Task: estimate the r2SCAN+U+rVV10 result for MnO₅RhSe (space group #33).
Answer: volume of the conventional unit cell (32 atoms) 344.3 Å³ and volume per atom 10.76 Å³

Q: What does HSE06 give for InGaS2 (space group R3m)?
A: The unit-cell volume (hexagonal axes, 12 atoms) is 323.6 Å³.

Task: estimate the PET-OMat-S (machine-learned potential) result for AuCoCuIn (space group #216).
Answer: unit-cell volume (16 atoms) 243.3 Å³

Task: estimate the r2SCAN+rVV10 result for F₆In₂Zr (space group #164).
Answer: conventional cell volume 157.8 Å³ and number of formula units Z 1

Q: What does HSE06 give for Cu₂Ti (space group #63)?
A: The conventional cell volume is 159.4 Å³, the number of formula units Z is 4 and the volume per atom is 13.29 Å³.

Task: estimate the LDA result for InBr (space group Fm-3m).
Answer: volume of the unit cell 262.2 Å³ and number of formula units Z 4

Task: estimate the MACE-MPA-0 (machine-learned potential) result for FeCo2Ni (space group P4/mmm).
Answer: volume of the unit cell (Z = 1) 45.05 Å³ and volume per atom 11.26 Å³

Q: What does r2SCANh give for AlGaP₂ (space group #115)?
A: The unit-cell volume is 81.40 Å³ and the number of formula units Z is 1.

Task: estimate the PET-OMAD-S (machine-learned potential) result for TaP (tantalum monophosphide) (space group #187).
Answer: unit-cell volume 30.91 Å³ and number of formula units Z 1

Task: estimate the SevenNet-0 (machine-learned potential) result for Ge₂N₄Si (space group #11).
Answer: cell volume V 167.2 Å³ and number of atoms in the cell 14

Q: What does PBEsol give for B₄COSc₄ (space group #160)?
A: The volume of the conventional unit cell (hexagonal axes, 30 atoms) is 316.8 Å³.

Task: estimate the WC result for L12 Ni₃Ti (space group #221).
Answer: unit cell volume 44.62 Å³ and number of formula units Z 1

Task: estimate the r2SCAN+rVV10 result for F₆GePt (space group #12).
Answer: unit cell volume 203.8 Å³ and number of atoms in the cell 16

Q: What does r2SCAN+rVV10 give for Ag₂I₈Mg₃ (space group #12)?
A: The unit cell volume is 879.6 Å³, the number of atoms in the cell is 26 and the volume per atom is 33.83 Å³.

Q: What does PET-MAD-S 1.6 (machine-learned potential) give for As₃Ga₂In₂Sb (space group #6)?
A: The conventional cell volume (8 atoms) is 215.4 Å³.

Task: estimate the HSEsol+SOC result for SrPtZnAl2 (space group I4mm).
Answer: volume of the conventional unit cell (Z = 2) 200.4 Å³

Q: What does r2SCAN+rVV10 give for La2C2N (space group C2/m)?
A: The unit cell volume is 175.6 Å³ and the number of formula units Z is 2.

Task: estimate the revPBE result for HfNiRuSi₂ (space group #119).
Answer: unit-cell volume (Z = 2) 147.6 Å³

Q: What does PBEsol give for In₂La₄O (space group #139)?
A: The unit-cell volume is 402.3 Å³ and the number of atoms in the cell is 14.

Q: What does PBEsol give for scheelite-type scandium orthovanadate (space group #88)?
A: The cell volume is 246.8 Å³, the number of atoms in the cell is 24 and the volume per atom is 10.28 Å³.

Q: What does LDA give for CoMgSc₂ (space group #123)?
A: The volume of the conventional unit cell is 72.12 Å³ and the number of atoms in the cell is 4.

Q: What does r2SCAN give for IrRhW₂ (space group #65)?
A: The unit cell volume (Z = 2) is 118.1 Å³.

Q: What does r2SCAN give for GeLi₂Te₄Zn (space group #82)?
A: The volume of the unit cell is 479.4 Å³ and the number of atoms in the cell is 16.

Task: estimate the MACE-MPA-0 (machine-learned potential) result for AuPdSi₂Sr (space group #119).
Answer: cell volume 194.6 Å³ and number of atoms in the cell 10

Q: What does r2SCAN give for Mg₂N₅NbTi₂ (space group #88)?
A: The unit cell volume (80 atoms) is 788.0 Å³.

Task: estimate the r2SCAN+rVV10 result for CdZn4Se5 (space group I-4).
Answer: volume of the conventional unit cell (20 atoms) 470.0 Å³

Q: What does PBEsol give for Ag₂AlGaS₄ (space group #42)?
A: The conventional cell volume (32 atoms) is 665.2 Å³ and the volume per atom is 20.79 Å³.

Q: What does r2SCAN give for Be₂FeNi (space group #123)?
A: The unit cell volume is 36.36 Å³ and the number of formula units Z is 1.

Task: estimate the PBEsol result for LiSr2O6I (space group R-3).
Answer: volume of the unit cell (hexagonal axes, Z = 3) 370.7 Å³ and volume per atom 12.36 Å³

Q: What does r2SCAN+rVV10 give for InNiTe₂ (space group #122)?
A: The unit cell volume is 457.3 Å³ and the number of formula units Z is 4.

Q: What does PBE give for NbSe₂Te₂Ti (space group #6)?
A: The unit cell volume (Z = 1) is 160.6 Å³ and the volume per atom is 26.76 Å³.

Q: What does r2SCAN give for laurionite-type BaClHO (remark: doubtful: this method may have relaxed the cell to another structure than the given one)?
A: The unit-cell volume is 289.0 Å³ and the number of atoms in the cell is 16.